Computed values

## tetragonal CsNaTe (P4/nmm, tetragonal), H(i) defect, in the growth environment that most promotes this defect
r2SCAN+rVV10 with HSE06 band edges results
charge-state +1 formation energy (E_F at the VB maximum): 0.65 eV
charge-state 0 formation energy (E_F at the VB maximum): 2.52 eV
charge-state -1 formation energy (E_F at the VB maximum): 3.60 eV